crystal, method, "minimum direct quasiparticle gap within a single spin channel (G_0W_0, r²SCAN starting point) [eV]", exchange splitting of the conduction band minimum from G0W0 on top of r2SCAN [eV], r2SCAN+G0W0 band gap [eV], exchange splitting of the valence band maximum from G₀W₀ on top of r²SCAN [eV]
MnGeO3 ilmenite, G0W0 from r2SCAN, 3.84, 0.00, 3.73, 0.00